Formula & Space group & Case & Theory & Remark & Result \\
\hline
Zn2NiV3O8 & C2 & - & r2SCAN+U & - & hole mass (along b) 1.9 m_e; hole mass (at 11° from c) 2.8 m_e; hole mass (at 11° from the normal to the bc plane) 8.5 m_e \\
Sr3Ga3Ge2NbO14 & P321 & T/K = 300 & r²SCAN & - & lattice thermal conductivity 1.8 W/(m K); isotopically pure lattice thermal conductivity 1.9 W/(m K); lattice thermal conductivity in 100 nm grains 1.6 W/(m K); lattice thermal diffusivity 0.80 mm²/s; isochoric heat capacity 2.32 MJ/(m³ K); heat capacity weighted anharmonic linewidth percent of frequency 3.1 \\
CuAuAl2O4 & P-6m2 & 1 + 1 superlattice & HSE06+BSE & - & binding energy of the lowest direct exciton 0.287 eV; energy of the lowest bright exciton 2.827 eV; refractive index at 589 nm with excitons 3.043 \\
Cd5TeS4 & I-4m2 & - & r2SCAN+rVV10 & - & mean linear thermal expansion (100 K) -0.8 ppm/K; mean linear thermal expansion (200 K) 2.1 ppm/K; mean linear thermal expansion (300 K) 3.0 ppm/K; mean linear thermal expansion (400 K) 3.3 ppm/K; mean linear thermal expansion (500 K) 3.5 ppm/K; mean linear thermal expansion (700 K) 3.6 ppm/K \\
Ba2Sr3Pd & C2/m & - & r²SCAN & - & volume 51.1 Å³ per atom \\
keithconnite (Pd20Te7) & - & (01-12)-oriented surface & BEEF-vdW, on RPBE's structures & - & adsorption energy of H by BEEF-vdW -0.32 eV; adsorption energy of CO by BEEF-vdW -1.39 eV; adsorption energy of H less that of CO by BEEF-vdW 1.07 eV \\
ScSe2 & C2/m & - & r²SCAN & - & net moment 0.00 μB per atom \\
C3H4AgN3 & Pna21 & electrons & r2SCAN with spin–orbit coupling & - & highest power factor over relaxation time (with a coefficient of at least 100 microvolt per K, 300 K) 12 ×10¹⁰ W/(m K² s) \\
MnRu2As & Fm-3m & (110) surface, 4.2 Å film & PBEsol & - & surface energy 1.83 J/m² \\
BaSr2CuF8 & P-1 & - & r²SCAN & - & nearest neighbours (Cu–F) 1.89 Å; nearest neighbours (Sr–F) 2.39 Å; nearest neighbours (Ba–F) 2.55 Å \\
Sr2CoSbN & P4/mmm & - & r²SCAN & - & states at Fermi level with spin-orbit coupling 0.60 per eV per atom \\
LiSrBi & Pnma & - & r2SCAN+rVV10 & - & rms displacement along one axis at 298 K (Li) 0.147 Å; rms displacement along one axis at 298 K (Sr) 0.111 Å; rms displacement along one axis at 298 K (Bi) 0.100 Å \\
Pd5Pt2Al & Pbam & - & r²SCAN & - & mean Bader charge (Pd) -0.15 e; mean Bader charge (Pt) -0.64 e; mean Bader charge (Al) 2.01 e \\
LaY2Au3 & P4/mmm & - & r²SCAN & - & field gradient Vzz (La) -7.35 ×10²¹ V/m²; field gradient's asymmetry (La) 0.00; quadrupole coupling size (La) 36.6 MHz; highest NQR line (La) 7.84 MHz; field gradient Vzz (Y) 1.85 ×10²¹ V/m²; field gradient's asymmetry (Y) 0.00 \\
ZnTe & - & N_Te–Va_Zn complex & HSE06 & N_Te–v_Zn(+2) can rearrange into a lower defect; the host may rearrange around N_Te–v_Zn(+2); N_Te–v_Zn(+1) can rearrange into a lower defect; the host may rearrange around N_Te–v_Zn(+1); N_Te–v_Zn can rearrange into a lower defect & transition level above valence band (+2/+1) 0.06 eV; transition level below conduction band (+2/+1) 2.18 eV \\
Mg5ZrPd4 & P4/mmm & - & r²SCAN & - & electrons outside the atoms per formula unit 0.02 \\